First-principles data

Crystal, Space group, Case, measured, Functional, Remark, Result
Sc10Ge3Sb3, P-62m, -, -, r2SCAN, -, average Bader volume per Sc atom 13.9 Å^3; average Bader volume per Ge atom 32.5 Å^3; average Bader volume per Sb atom 35.7 Å^3
CrZrTiO6, P42nm, -, -, r2SCAN+U, -, Cr atomic magnetic moment μ(Cr) 1.77 Bohr magnetons; Ti atomic magnetic moment μ(Ti) 0.04 Bohr magnetons
BaTiNiP2, I-4m2, -, -, r2SCAN, -, band gap pressure coefficient -1.6 meV/GPa; theoretical V(dE_g/dV) 0.12 eV; theoretical volume deformation potential of the minimum direct band gap -0.16 eV; hydrostatic bulk modulus 74.7 GPa
Ti2MnFeIr2Al2, P-4m2, -, -, r2SCAN, -, electric field gradient Vzz at Ti -0.84 ×10²¹ V/m²; EFG asymmetry (Ti) 0.49; magnitude of the Ti quadrupole coupling constant 5.03 MHz; highest-frequency Ti NQR line 1.05 MHz; EFG asymmetry (Mn) 0.00
YNi6Ge4, P-6m2, -, -, r2SCAN, -, superconducting Tc (mu* = 0.10) 0.17 K; superconducting Tc (mu* = 0.16) 0.00 K
K4MnAs2S8, P2/c, -, -, HSE06, -, theoretical E_gap 2.95 eV
K4NaF6, R-3c, -, -, r2SCAN, -, F atomic magnetic moment μ(F) 0.17 Bohr magnetons
Pb5SnTe6, P-3m1, -, -, vdW-DF-cx, -, formation energy from the elements -0.35 eV per atom
UGeMoO6, P42nm, -, -, r2SCAN+U shifted to the HSE06 gap, -, refractive index n (λ → ∞) 2.27; high-frequency dielectric constant 5.17; n(589 nm) 2.43; optical birefringence (λ → ∞) 0.156; birefringence at a wavelength of 589 nm 0.180; lowest photon energy with direct absorption coefficient α_dir ≥ 1 μm⁻¹ 2.38 eV
ZrVGa, I4/mmm, -, -, HSE06, -, minimum optical phonon frequency ω_min at the Γ point (imaginary modes negative) 117.3 cm⁻¹
Ba4InSbO8, Cmmm, at 600 K, -, r2SCAN, -, percentage ratio of third-order to harmonic forces under classical thermal sampling 23; percentage contribution of four-phonon processes to the scattering of heat-carrying phonons 22; percentage of lattice thermal conductivity from wave-like tunnelling 22
ScMgPdPt, F-43m, -, -, r2SCAN, "metallic, and in good metals electrons carry most of the heat", bulk modulus divided by modulus of rigidity 3.87; speed of longitudinal sound waves 4.30 km s⁻¹; transverse sound velocity 1.88 km s⁻¹; Debye sound velocity vD 2.13 km s⁻¹; Debye characteristic temperature 248 K; minimum phonon thermal conductivity 0.69 W/(m·K)
CuCdAlS3, Cm, -2% isotropic strain within the (001) plane, -, MACE-MPA-0 (machine-learned potential), -, volume per atom 20.7 Å^3/atom
wurtzite CdS, -, under uniaxial strain of +1% in the [1-100] direction, "unstrained CdS (wurtzite, P63mc): hole mass = 0.8 m_e", mBEEF, -, hole effective mass (harmonic mean over directions) 0.506 m0; strain energy 0.286 meV/atom; longitudinal stress in uniaxial tension (+) or compression (−) 0.530 GPa
YCoSi2, Cmcm, -, -, r2SCAN, -, frequency of the highest phonon mode 430 cm⁻¹; average phonon frequency 233 cm⁻¹; Debye temperature from the first moment of the phonon density of states 446 K; largest phonon band gap 0 cm⁻¹; ZPVE 43.3 meV/atom; heat capacity per unit mass at constant volume and 298 K 0.435 J/g·K
Mg2Hg2SSe3, P3m1, -1% biaxial strain in the (10-10) plane, -, r2SCAN, -, "strain energy 1.178 meV/atom; average in-plane normal stress (+ tensile, − compressive) -0.702 GPa"
PtAu2F6, P21/c, free holes, -, HSE06+SOC, -, thermopower S with 1e+18 carriers/cm³ at 300 K 674 μV/K; thermopower S with 1e+19 carriers/cm³ at 300 K 477 μV/K; thermopower S with 1e+20 carriers/cm³ at 300 K 285 μV/K; thermopower S with 1e+21 carriers/cm³ at 300 K 123 μV/K
Cu2SnTe3, Imm2, +1.6% biaxial (001) strain at constant perpendicular cell length, -, LAK, -, density of electronic states g(E) within roughly 0.2 eV on either side of the Fermi level 0.082 states/eV per atom
Na4TiS4, P-421c, -, -, r2SCAN shifted to the HSE06 gap, -, lowest photon energy with direct absorption coefficient α_dir ≥ 1 μm⁻¹ 3.41 eV; theoretical offset of the absorption onset above the band gap 0.03 eV; lowest photon energy with direct absorption coefficient α_dir ≥ 10 μm⁻¹ 3.67 eV; absorption coefficient at 589 nm from direct transitions 0.00 per μm; η_max of an ideal 0.5 μm thick solar cell (direct transitions only) 1.6 %
Ce3CoSn, Pm-3m, -, -, PBEsol, -, crystallographic density Dx 7.732 g/cc; mean NN distance 2.732 Å; lattice parameter a 5.045 Å; mean Ce-site bond distance (CN = 2) 2.523 Å
Pr2Ru3Ge5, P4/mnc, "Pr 3d core level, reference: fcc praseodymium, in space group 225", -, r2SCAN, -, XPS chemical shift 0.19 eV; initial-state shift -0.30 eV; final-state contribution to the CLS 0.50 eV
DyTm2N3, P-3m1, -, -, r2SCAN shifted to the HSE06 gap, 4f levels left out, theoretical offset of the absorption onset above the band gap 0.51 eV; lowest photon energy with direct absorption coefficient α_dir ≥ 10 μm⁻¹ 1.53 eV; absorption coefficient at 589 nm from direct transitions 20 per μm; η_max of an ideal 0.5 μm thick solar cell (direct transitions only) 18.1 %
KNa2Sb, Fm-3m, -, -, r2SCAN+rVV10, -, formation energy from the elements -0.59 eV per atom
Ba2SrSeO6, Fm-3m, "Ho_{Sr} center, at the chemical potential limit most favorable to the defect", -, r2SCAN with HSE06 band edges, -, midgap formation energy 0.75 eV
Na2MnGeBr6, R3, -, -, r2SCAN+U+rVV10, -, separation of the two highest valence bands in the VBM spin channel 0.17 eV
UNiAl, P-62m, -, -, r2SCAN, -, maximum spin moment within an atomic sphere 1.95 Bohr magnetons
TaNbCo, Fmmm, "(110) surface, 4.3 Å film", -, r2SCAN+rVV10, -, density of electronic states g(E) within roughly 0.2 eV on either side of the Fermi level 1.185 states/eV per atom
MgIn4Sn, P-6m2, -, -, r2SCAN, -, CIELAB lightness L* 96; color coordinate a* 0.00; b* value 0.00; chroma (C*ab) 0.00
Cu3Au-type Ni3Pt, -, -, "saturation moment per atom = 0.415 μB (Cu3Au type, 0 K, ordered state)", r2SCAN, -, total magnetic moment per atom 0.71 μB per atom
barringerite (Fe2P), -, -, "formation enthalpy = -160.3 kJ/mol, or -0.5538 eV/atom (298 K, relative to white phosphorus)", optB88-vdW, -, formation energy from the elements -0.41 eV per atom
C7H9N, P43, -, -, r2SCAN+rVV10, -, number of 2p electrons per carbon atom in filled states 2.9; DOS-weighted average of E − E_VBM over occupied C 2p states -4.56 eV; number of 1s electrons per hydrogen atom in filled states 0.7; DOS-weighted average of E − E_VBM over occupied H 1s states -5.68 eV; number of 2p electrons per nitrogen atom in filled states 4.2; DOS-weighted average of E − E_VBM over occupied N 2p states -3.96 eV
VP2O7, Fdd2, -, -, r2SCAN+U, -, formation energy from the elements -2.43 eV per atom